Simulation summary

Formula, Symmetry, Method, Result
cotunnite (PbCl2), -, PBEsol, cell volume (12 atoms) 307.2 Å³
Al3 Ni2 Ru1, P-3m1, PBEsol, conventional cell volume 73.56 Å³; number of atoms in the cell 6
Li4 O1 S3, P3m1, MACE-MPA-0 (machine-learned potential), conventional cell volume 116.1 Å³; number of atoms in the cell 8; volume per atom 14.52 Å³
La2In3NpTe6, C2/m, r2SCAN+rVV10, cell volume 862.6 Å³; number of formula units Z 2
Ni1 O6 Po1 Sr2, C2/m, r2SCAN+U, volume of the conventional unit cell 264.2 Å³; number of formula units Z 2
Ca6Tl2O, Fm-3m, HSE06, volume of the conventional unit cell (36 atoms) 998.1 Å³; volume per atom 27.73 Å³
Mg1 N2 Ti1, R-3m, r2SCAN, unit cell volume (hexagonal axes) 117.0 Å³; number of formula units Z 3
Ni2GeO4, Fd-3m, r2SCAN, volume of the unit cell (56 atoms) 556.1 Å³
As2 Cu3 Pd1, P-4m2, WC, volume of the conventional unit cell (Z = 1) 87.16 Å³; volume per atom 14.53 Å³
Dy1 Mg5, P21/m, PBE, unit cell volume 292.9 Å³; number of formula units Z 2
As2 Nb5 P4 Ta1, Imm2, r2SCAN, unit-cell volume 395.2 Å³; number of atoms in the cell 24
Fe2 Ni1 Pt1 Si4, Amm2, r2SCAN, conventional cell volume (Z = 2) 195.3 Å³
Br1 O3 Sb1 Te1, P3m1, r2SCAN+rVV10, unit-cell volume (Z = 1) 115.7 Å³
Cd1 Hg3 Te6 Zn2, Cm, MACE-MPA-0 (machine-learned potential), volume of the conventional unit cell (24 atoms) 825.2 Å³; volume per atom 34.38 Å³
N3 Nb1 Ta2, R32, PBEsol, "unit cell volume (hexagonal axes, Z = 3) 191.5 Å³"
Cd4 Hg1 S2 Se3, R3m, AM05, unit cell volume (hexagonal axes) 822.2 Å³; number of formula units Z 3; volume per atom 27.41 Å³